Computed values

ZnBiF5 [P2_1/c, no. 14]; r2SCAN meta-GGA; energy above hull 63 meV/atom; cohesive energy 3.70 eV/atom; density 6.17 g/cm³; formation energy with spin-orbit coupling -2.458 eV/atom
LaHfTaO6 [P-31c]; HSE06 hybrid DFT; electronic permittivity 3.86; refractive index 1.97; birefringence 0.143; reflectance below the gap 0.106; electronic polarisability 15.0 Å³ per formula unit
RhBa2OF6 [Cc, no. 9]; r2SCAN meta-GGA; shear modulus 30.4 GPa; Young's modulus 79.1 GPa; Poisson ratio 0.30; density 5.48 g/cm³; hydrostatic bulk modulus 64.3 GPa; universal anisotropy index 0.47
Ga2RuHf2 [P4/mbm, no. 127]; r2SCAN meta-GGA; states at Fermi level with spin-orbit coupling 0.33 per eV per atom
Ir2Hf3Si3 [Cmcm, no. 63]; r2SCAN meta-GGA; permittivity at 633 nm (ε1) 7.5; permittivity at 633 nm (ε2) 18
InCuNi2 [P4/mmm, no. 123]; r2SCAN meta-GGA; density 9.476 g/cm³; mean distance to the nearest neighbour 2.605 Å; lattice constant a 3.830 Å; lattice constant c 3.533 Å; mean distance from the In site to its 12 nearest neighbours 2.640 Å
InYCa2O [P4/mmm, no. 123]; r2SCAN meta-GGA; shear modulus 53.8 GPa; Young's modulus 127 GPa; Poisson ratio 0.18; density 4.47 g/cm³; hydrostatic bulk modulus 66.6 GPa; universal anisotropy index 0.14
CrK3F6 [Fm-3m, no. 225]; HSE06 hybrid DFT; sizes of the largest moments within atomic spheres (Cr) 2.42 μB
NiZr2P [Amm2, no. 38]; r2SCAN meta-GGA; colour CIELAB (L*) 78; colour CIELAB (a*) -5; colour CIELAB (b*) 8; colour CIELAB (C*) 9
In3Hg4Li4 [P2/m, no. 10]; r2SCAN meta-GGA; mean Bader basin volume (Li) 3.8 Å³; mean Bader basin volume (Hg) 31.4 Å³; mean Bader basin volume (In) 28.9 Å³
SnRh [Pm-3m, no. 221]; WC; density of states within about 0.2 eV of the Fermi level 0.886 states/eV per atom; mean Fermi velocity 4.242 10⁵ m/s
CoThEr [P2_1/m, no. 11]; isotropic Eliashberg theory in r2SCAN; superconducting temperature by isotropic Eliashberg theory in r2SCAN 0.3 K
NiMgGeO4 [Imma, no. 74]; HSE06 hybrid DFT; computed band gap 3.62 eV
Zn2AgLa3 [P4/mmm, no. 123]; r2SCAN meta-GGA; electrons per atom (filled shells, Zn 3d) 9.9; band centre from the Fermi level (filled shells, Zn 3d) -7.12 eV
kyawthuite (bismuth antimonate) [C2/c, no. 15], tungsten substituting for antimony (WSb); HSE06 hybrid DFT; transition level above valence band (+1/0) 3.34 eV; transition level below conduction band (+1/0) 0.95 eV; transition level above valence band (0/-1) 4.07 eV; transition level below conduction band (0/-1) 0.23 eV; transition level above valence band (-1/-2) 4.21 eV; transition level below conduction band (-1/-2) 0.08 eV
BiPtO3 [P21/m]; r2SCAN meta-GGA; elastic constant (C11) 197 GPa; elastic constant (C12) 97.5 GPa; elastic constant (C13) 119 GPa; elastic constant (C22) 286 GPa; elastic constant (C23) 90.7 GPa; elastic constant (C33) 285 GPa